formula; space group; method; result
TiCuGe2; P4/nmm, No. 129; r2SCAN+rVV10; "unit-cell volume 117.7 Å³; number of formula units Z 2"
Sr2LaAlO5; Ima2, No. 46; r2SCAN+rVV10; unit-cell volume (Z = 4) 512.6 Å³
Sn2PbTe3; P-3m1, No. 164; PBE; "unit cell volume 201.1 Å³; number of atoms in the cell 6"
Pd4Sb3Te5; R3, No. 146; r2SCAN+rVV10; "unit cell volume (hexagonal axes) 860.0 Å³; number of formula units Z 3"
TiN; -; MS-PBEl; cell volume V (8 atoms) 76.74 Å³
GaS; Fm-3m; HSE06; "unit cell volume 141.9 Å³; number of formula units Z 4; volume per atom 17.74 Å³"
MgMnSe2; P-4m2, No. 115; r2SCAN+rVV10; unit cell volume (Z = 1) 101.3 Å³
Cr2TaNb2N5; P1, No. 1; PET-OMat-S (machine-learned potential); volume of the unit cell (20 atoms) 201.3 Å³
Mg2SnCdO4; P4/mmm; PBEsol; "cell volume 99.92 Å³; number of formula units Z 1"
ZrV2SeS5; Cm, No. 8; r2SCAN+rVV10; "unit cell volume 356.5 Å³; number of formula units Z 2"
MgLi2SnSe3Te; Cm, No. 8; r2SCAN+SOC; "conventional cell volume 435.4 Å³; number of atoms in the cell 16"
Mg4ZnSn3; P4/mmm; r2SCAN; "cell volume V 176.0 Å³; number of formula units Z 1"
Co2AlSi2; P-3m1, No. 164; PBE; cell volume V (Z = 1) 61.86 Å³
Na2NiTiO4; C2/c, No. 15; r2SCAN+U; unit cell volume (32 atoms) 334.1 Å³
NbV2Mo3; C2/m, No. 12; LDA; "volume of the unit cell 175.7 Å³; number of formula units Z 2"
Cs2AgGaCl6; P4/mmm, No. 123; PET-OMat-S (machine-learned potential); unit cell volume (10 atoms) 292.8 Å³
Ti4IrAu; P4/mmm, No. 123; PBEsol; unit-cell volume (6 atoms) 94.69 Å³
α-PtO2; P-3m1; SevenNet-0+D3(BJ) (machine-learned potential); volume of the conventional unit cell (Z = 1) 35.98 Å³
Ru63Pt; Fmm2, No. 42; r2SCAN; unit-cell volume (Z = 4) 3461 Å³
In2GaAlN4; Pm; MACE-MPA-0 (machine-learned potential); "cell volume 107.8 Å³; number of atoms in the cell 8; volume per atom 13.47 Å³"
ZnAl2S4; I-4, No. 82; PBEsol; "cell volume (Z = 2) 285.5 Å³; volume per atom 20.39 Å³"
BaBe2S3; Cmcm; r2SCAN; "unit-cell volume 483.4 Å³; number of atoms in the cell 24"
AlHfNbO6; P-31c; SevenNet-0 (machine-learned potential); unit-cell volume (Z = 2) 199.4 Å³
ZrPdAgTl; F-43m; OFR2; "conventional cell volume (Z = 4) 295.7 Å³; volume per atom 18.48 Å³"
Zr2VAuN; P4/mmm, No. 123; PBEsol; volume of the unit cell (5 atoms) 77.22 Å³
MgCdSc8Zr2; I4/mmm, No. 139; r2SCAN+D3(BJ); "unit cell volume (24 atoms) 557.2 Å³; volume per atom 23.22 Å³"
Rb8CrZr6Br20; Fm-3m, No. 225; r2SCAN+rVV10; unit-cell volume (140 atoms) 4598 Å³
sulvanite-type Cu3NbTe4; -; PBEsol; unit cell volume (8 atoms) 208.7 Å³
Hf3TaBi2P2; P3m1, No. 156; LDA; "volume of the conventional unit cell 159.5 Å³; number of atoms in the cell 8"
Ba2Rh2Sn3; C2/m, No. 12; r2SCAN; "unit cell volume 372.5 Å³; number of formula units Z 2"
CrI2·2H2O; C2/m, No. 12; r2SCAN+U+rVV10; "unit cell volume (18 atoms) 304.4 Å³; volume per atom 16.91 Å³"
Ba2InNbO6; P4/mmm, No. 123; r2SCAN; unit cell volume (Z = 1) 144.5 Å³